Computed values

Crystal	Space group	Case	Method	Lattice thermal conductivity [W/m-K]	Isotopically pure lattice thermal conductivity [W/m-K]	Polycrystalline lattice thermal conductivity (100 nm grain size) [W/m-K]	Thermal diffusivity due to phonons [mm²/s]	CV/V [MJ/(m³ K)]	Heat-capacity-weighted phonon–phonon linewidth in per cent of frequency
chromium uranate	Pbcn	evaluated at temperature T = 300 K	r2SCAN+U	11	11	6.3	4.1	2.63	0.93